First-principles data

compound & space group & theory & highest vibration at Γ, without the longitudinal shift [cm⁻¹] & strongest Raman line between 700 and 1400 cm⁻¹ [cm⁻¹] & scattering efficiency of the strongest Raman line between 700 and 1400 cm⁻¹ [10⁻⁹ per cm and steradian] & share of the strongest Raman line between 700 and 1400 cm⁻¹ in the spectrum's area [%] & scattering efficiency of all the Raman lines between 700 and 1400 cm⁻¹, longitudinal ones aside [10⁻⁹ per cm and steradian] \\
\hline
triclinic Nb3GaNa6Si6O24 & No. 1 & r2SCAN & 1130 & 1130 & 61.6 & 13 & 209.1 \\